DFT results

| Crystal | Space group | System | Theory | Remark | Result |
|---|---|---|---|---|---|
| CoHfGe | No. 62 | (100) slab, 12.8 Å thin film | DFT-PBEsol | - | calculated band gap 0.00 eV |
| Sn4C2AsSe | P-6m2 | - | PET-MAD-S 1.6 (machine-learned potential) | - | formation energy 0.68 eV/atom |
| Hg2PoTe | No. 123 | ε_[110] = +1%, uniaxial | hybrid DFT (HSE06) | without LO-TO splitting | highest zone-center phonon 101 cm-1 |
| Sr5NbV3O15 | P3m1 | - | DFT (r2SCAN) | doubtful | electron effective mass 1.78 m_e |
| GaCrMoC | No. 187 | - | r2SCAN with spin–orbit coupling | - | spin magnetisation 0.49 T |
| Gd2GeO5 | C2/c | at 300 K | DFT (r2SCAN) | - | lattice thermal conductivity (a) 2.6 W/(m K); lattice thermal conductivity (b) 2.6 W/(m K); lattice thermal conductivity (c) 2.7 W/(m K) |
| KNa2LiH4 | Cmcm | - | DFT (r2SCAN) | - | volume 14.7 Å³/atom |
| CuCaCs2Cl6 | No. 139 | - | r2SCAN+rVV10 shifted to the HSE06 gap | - | calculated onset above band gap 0.10 eV; onset of direct absorption at 10 per μm 3.32 eV; direct absorption at 589 nm 0.00 per μm; efficiency of an ideal solar cell 0.5 μm thick by direct absorption 8.0 % |